Calculated properties

r2SCAN+D4 predicts that triclinic Si3Br2Cl5 (P-1) (species: H2O) has an energy released on H2O uptake of 2.20 eV per molecule and a H2O mass uptake (step 1) of 2.1 %.

r2SCAN meta-GGA predicts that hexagonal SrBe3O4 (P-62c) (species: H2O) has an energy released on H2O uptake of 1.33 eV per molecule and a H2O mass uptake (step 1) of 10.1 %.